{"formula": "ordered In0.5Al0.5O", "sg": "P63/mmc", "xc": "DFT-PBEsol", "frequency of the lowest Γ-point optical mode (negative values denote imaginary frequencies) [1/cm]": 46.68, "linear CTE α_avg (300 K) [ppm/°C]": 8.144, "linear thermal expansivity normal to the c-axis at 300 K [ppm/°C]": 8.267, "αc at 300 K [ppm/°C]": 7.899, "Grüneisen parameter at 300 K": 1.456, "Cp(300 K) [J/(mol K)]": 38.06}